DFT results

AuRhLa2C (No. 123) by HSE → unit-cell volume (5 atoms) 110.5 Å³
IrYH6 (No. 166) by revTPSS → unit cell volume (hexagonal axes) 197.6 Å³, number of atoms in the cell 24
NiLaGe (No. 194) by GGA-PBEsol → volume of the conventional unit cell 123.0 Å³, number of formula units Z 2
MoNbW4C6 (No. 8) by SevenNet-l3i5 (machine-learned potential) → unit cell volume (Z = 2) 256.3 Å³
Ag2SbSiTe4 (No. 42) by r²SCAN+rVV10 → cell volume (Z = 4) 1012 Å³
CsMoCl6 (R-3m) by r²SCAN → conventional cell volume (hexagonal axes, 24 atoms) 729.4 Å³
RhAg3 (No. 194) by PET-OMat-S (machine-learned potential) → volume of the conventional unit cell 134.9 Å³, number of atoms in the cell 8, volume per atom 16.86 Å³
ordered GaSe0.5S0.5 (No. 156) by PBE+D3(BJ) → unit cell volume 184.7 Å³, number of atoms in the cell 8
SnNiFe2 (No. 216) by optB88-vdW → volume of the unit cell (16 atoms) 217.0 Å³
Ga5P3Sb2 (No. 160) by LDA → unit-cell volume (hexagonal axes) 684.6 Å³, number of formula units Z 3
VHf3O8 (No. 65) by CHGNet 0.3.0 (machine-learned potential) → volume of the unit cell (Z = 2) 255.6 Å³, volume per atom 10.65 Å³
Al3PS3 (No. 166) by r²SCAN+rVV10 → unit cell volume (hexagonal axes, Z = 6) 764.4 Å³
GaFe4Hf3 (No. 166) by vdW-DF2 → volume of the unit cell (hexagonal axes) 369.4 Å³, number of atoms in the cell 24, volume per atom 15.39 Å³
NbTlF6 (No. 225) by r²SCAN+U → volume of the conventional unit cell (32 atoms) 836.8 Å³, volume per atom 26.15 Å³
Cu2SiTe2Se (No. 36) by r²SCAN+rVV10 → unit cell volume 571.0 Å³, number of atoms in the cell 24
A15 Nb3Ge by r²SCAN → volume of the conventional unit cell 136.1 Å³, number of atoms in the cell 8, volume per atom 17.01 Å³